{"compound": "VRuFe4", "space_group": "F-43m", "method": "DFT (r2SCAN)", "remark": "doubtful; another spin order may be lower", "magnetic moment [μB/formula unit]": 9.70}
{"compound": "Ga₂Na₂As₂O", "space_group": "P-6m2", "method": "DFT (r2SCAN)", "magnetic moment per formula unit [μB]": 0.00}
{"compound": "Ga₈O₁₈B₄", "space_group": "Cm", "method": "r2SCAN+rVV10", "total magnetization [μB per formula unit]": 0.00}
{"compound": "Te₂Se", "space_group": "P3₁", "method": "r2SCAN+rVV10", "total magnetic moment per formula unit [μB]": 0.00}